crystal  space group  theory  result
monoclinic intermetallic Hf4Pt2In5  P2/m, #10  r²SCAN  cell volume (Z = 1) 231.1 Å³
CuCrO2  C2/m  GGA-PBE  cell volume 88.16 Å³; number of atoms in the cell 8
double perovskite CoMn2ReO6  -  r2SCAN+U  cell volume 213.0 Å³; number of formula units Z 2
tetragonal intermetallic Ca2La2Ru  P4/mmm, #123  r2SCAN+SOC  cell volume (5 atoms) 178.4 Å³
monoclinic CrF2 (chromium fluoride)  P21/c, #14  PBE+U  cell volume 83.40 Å³; number of formula units Z 2
monoclinic Ba3HfZr2P6 (barium hafnium zirconium phosphide)  C2/m, #12  GGA-PBEsol  cell volume 569.8 Å³; number of atoms in the cell 24
orthorhombic intermetallic Nb2RhZn  Pmmm, #47  r²SCAN  cell volume (4 atoms) 62.68 Å³
rhombohedral Ca2HfN2 (calcium hafnium nitride)  R-3m, #166  r2SCAN+rVV10  cell volume (hexagonal axes, Z = 3) 252.6 Å³